Computed values

Q: What does r2SCAN meta-GGA give for MgMnNi2C [P4/mmm]?
A: The volume is 11.4 Å³/atom.

Q: What does r2SCAN meta-GGA give for Au2 Ba1 La1 [Pmn2₁, #31]?
A: The colour CIELAB (L*) is 75, the colour CIELAB (a*) is -3, the colour CIELAB (b*) is 24 and the colour CIELAB (C*) is 24.

Task: estimate the r2SCAN+U+rVV10 result for Ag2 Br5 Mn1 [Cm, #8].
Answer: volume 27.9 Å³/atom

Task: estimate the BEEF-vdW result for Mo1 S2 Sn1 Te2 [P-6m2, #187].
Answer: formation energy -0.20 eV/atom

Task: estimate the r2SCAN+rVV10 result for interstitial Co in Sc4Bi3Te [Cmmm].
Answer: volume that one added Co atom takes up 10.2 Å³ and change of the cell's net moment with one Co atom added 0.00 μB

Task: estimate the r2SCAN+SOC result for C₁₄H₁₀Cu₂N₆O [Pc, #7].
Answer: valence spin splitting 13 meV and conduction spin splitting 1 meV

Task: estimate the r2SCAN+rVV10 result for ordered RbGdTe₁.₅S₀.₅ [P3m1, #156].
Answer: formation energy -1.73 eV/atom

Q: What does PET-OMat-S (machine-learned potential) give for Co2 Ni1 [I4/mmm, #139]?
A: The bulk modulus is 174 GPa.